Task: estimate the PBEsol result for trigonal Cd₈SSe₇ in P3m1, no. 156.
Answer: volume of the unit cell 443.0 Å³ and number of formula units Z 1

Q: What does PET-OMAD-S (machine-learned potential) give for cubic Y₃PbC in Pm-3m, no. 221?
A: The volume of the unit cell (Z = 1) is 114.6 Å³.

Task: estimate the r²SCAN result for Ca2Si5N8 in P21.
Answer: volume of the unit cell 351.9 Å³ and number of formula units Z 2

Q: What does PBEsol give for monoclinic SrO₄ (strontium superoxide) in P2/m, no. 10?
A: The volume of the unit cell (Z = 1) is 73.35 Å³ and the volume per atom is 14.67 Å³.